Formula; Symmetry; Case; Method; Remark; Result
tetragonal Ag5CaSi; P4/mmm; -; DFT (PBEsol); -; formation energy 0.00 eV per atom
weberite-type calcium pyroantimonate; -; Li_Ca, 4a site at (0, 0, 0); r2SCAN with HSE06 band edges; further charges may be stable; "zero phonon line (electron capture at charge 0) 2.56 eV; relaxation energy (electron capture at charge 0) 1.32 eV; mean phonon energy (electron capture at charge 0) 54 meV; lower bound on the Huang Rhys factor (electron capture at charge 0) 24.4; classical barrier to nonradiative capture (electron capture at charge 0) 0.29 eV; emission peak if radiative (electron capture at charge 0) 1.24 eV"
monoclinic Ba6IrRh; C2/m; -; r2SCAN+rVV10; -; bulk modulus 13 GPa
monoclinic CuTe2Ti; P21/m; -; r2SCAN with spin–orbit coupling; -; orbital moments (spins along b, Ti) -0.014 μB
trigonal BGe6Ta10; P-31m; -; r2SCAN meta-GGA; -; "shear modulus 119 GPa; Young's modulus 302 GPa; Poisson ratio 0.27; density 14 g/cm³; hydrostatic bulk modulus 217 GPa; universal anisotropy index 0.19"
orthorhombic BaCuO7V2; Pnma; -; r2SCAN meta-GGA; -; "rms displacement along one axis at 298 K (Ba) 0.093 Å; rms displacement along one axis at 298 K (Cu) 0.082 Å; rms displacement along one axis at 298 K (V) 0.079 Å; rms displacement along one axis at 298 K (O) 0.112 Å"
monoclinic Hg4Mg2SSe4Te; Cm; -; HSE06 hybrid DFT; doubtful: it includes the strain energy of another functional's geometry; formation energy -0.63 eV per atom
orthorhombic Ba2CrS3; Pnma; -; r2SCAN+rVV10; -; "nearest neighbours (Cr–S) 2.38 Å; nearest neighbours (Ba–S) 3.07 Å"